DFT results

formula & functional & remark & result \\
\hline
monolayer phosphorene on 1T-TaSe2 & r²SCAN+rVV10 & - & energy per unit area to separate the interface into unrelaxed slabs 0.302 J m-2; interlayer distance 3.41 Å; WF of the contact 4.84 eV \\
Ru (10$\bar{1}$1)/single-layer Bi$_2$Se$_3$ & r²SCAN+rVV10 & the sheet didn't stay whole & energy per unit area to separate the interface into unrelaxed slabs 3.621 J m-2; interlayer distance 1.757 Å; WF of the contact 5.068 eV; change in vacuum level upon adsorption of the 2D material -0.142 eV \\
Tl (10$\bar{1}$0)/single-layer MoTe$_2$ & r²SCAN+rVV10 & - & energy per unit area to separate the interface into unrelaxed slabs 0.414 J m-2; interlayer distance 3.168 Å; WF of the contact 3.665 eV; change in vacuum level upon adsorption of the 2D material 0.383 eV \\
monolayer WSSe (Se side down) on Ag(100) & r²SCAN+rVV10 & - & energy per unit area to separate the interface into unrelaxed slabs 0.653 J m-2; interlayer distance 2.79 Å; WF of the contact 4.34 eV \\
monolayer WSSe (S side down) on Td-WTe2 & r²SCAN+rVV10 & - & energy per unit area to separate the interface into unrelaxed slabs 0.272 J m-2; interlayer distance 3.42 Å; WF of the contact 4.49 eV; change in vacuum level upon adsorption of the 2D material -0.588 eV \\
Ag (100)/single-layer TiS$_3$ & r²SCAN+rVV10 & - & energy per unit area to separate the interface into unrelaxed slabs 0.785 J m-2; interlayer distance 2.59 Å; WF of the contact 4.29 eV; change in vacuum level upon adsorption of the 2D material 0.631 eV \\
VS$_2$/single-layer GeS & r²SCAN+rVV10 & - & energy per unit area to separate the interface into unrelaxed slabs 0.367 J m-2; interlayer distance 2.99 Å; WF of the contact 5.66 eV; change in vacuum level upon adsorption of the 2D material -0.379 eV \\
W (110)/single-layer α-In$_2$Se$_3$ (octahedral In down) & r²SCAN+rVV10 & the sheet didn't stay whole & energy per unit area to separate the interface into unrelaxed slabs 5.135 J m-2; interlayer distance 1.966 Å; WF of the contact 4.993 eV; change in vacuum level upon adsorption of the 2D material -0.732 eV \\
monolayer Bi2Se3 on Bi(0001) & r²SCAN+rVV10 & - & energy per unit area to separate the interface into unrelaxed slabs 0.317 J m-2; interlayer distance 3.03 Å; WF of the contact 4.33 eV; change in vacuum level upon adsorption of the 2D material 0.368 eV \\
Ta (110)/single-layer MoSe$_2$ & r²SCAN+rVV10 & - & energy per unit area to separate the interface into unrelaxed slabs 1.812 J m-2; interlayer distance 2.362 Å; WF of the contact 4.887 eV; change in vacuum level upon adsorption of the 2D material -0.329 eV \\
Cu (100)/single-layer phosphorene & r²SCAN+rVV10 & - & energy per unit area to separate the interface into unrelaxed slabs 1.572 J m-2; interlayer distance 2.128 Å; WF of the contact 4.655 eV; change in vacuum level upon adsorption of the 2D material -0.089 eV \\
monolayer HfS2 on ZrSiTe & r²SCAN+rVV10 & - & energy per unit area to separate the interface into unrelaxed slabs 0.258 J m-2; interlayer distance 3.463 Å; WF of the contact 4.912 eV; change in vacuum level upon adsorption of the 2D material 0.263 eV \\
1T-TaS$_2$/single-layer SnSe$_2$ & r²SCAN+rVV10 & - & energy per unit area to separate the interface into unrelaxed slabs 0.262 J m-2; interlayer distance 3.29 Å; WF of the contact 5.18 eV \\
Nb$_2$CS$_2$/single-layer WSi$_2$N$_4$ & r²SCAN+rVV10 & - & energy per unit area to separate the interface into unrelaxed slabs 0.335 J m-2; interlayer distance 3.26 Å; WF of the contact 5.78 eV; change in vacuum level upon adsorption of the 2D material -0.589 eV \\